Task: estimate the DFT-r2SCAN result for SrY8 [Fmmm].
Answer: saturation magnetization 0.034 T and spin polarization at the Fermi level 46 %

Q: What does r²SCAN+U+rVV10 give for rhombohedral Br$_{8}$Cs$_{3}$Rb$_{3}$V [R$\bar{3}$m]?
A: The saturation magnetization is 0.054 T.

Q: What does r²SCAN+rVV10 give for monoclinic CoLa$_{4}$N [C2/m]?
A: The saturation magnetization is 0.029 T and the spin polarization at the Fermi level is 15 %.

Q: What does r²SCAN+rVV10 give for tetragonal GdTe$_{6}$Tl$_{9}$ [I4/m]?
A: The saturation magnetization is 0.16 T.